| Crystal | Space group | Method | Result |
|---|---|---|---|
| TaTiW2 | Fm-3m, No. 225 | r²SCAN | conventional cell volume (16 atoms) 262.9 Å³ |
| Ag2INO3 | P212121, No. 19 | r²SCAN | conventional cell volume 974.4 Å³; number of atoms in the cell 56; volume per atom 17.40 Å³ |
| OTi6 | P-31m, No. 162 | GGA-PBEsol | cell volume (7 atoms) 103.6 Å³ |
| rocksalt ClNa | Fm-3m, No. 225 | GGA-PBE | unit-cell volume 184.6 Å³; number of formula units Z 4; volume per atom 23.07 Å³ |